Simulation summary

| Compound | Space group | System | Method | Remark | ΔE_sub [eV] |
|---|---|---|---|---|---|
| Ti3Se4 | P63/m | Zr substituting for Ti, 1 in 12 | r²SCAN+SOC | doubtful: it includes the strain energy of another functional's geometry | -0.31 |
| ordered Ti₂CS₀.₅Se₀.₅ | P6̄m2 | chlorine replacing sulfur, sublattice concentration 1/4 | PBEsol | - | 1.04 |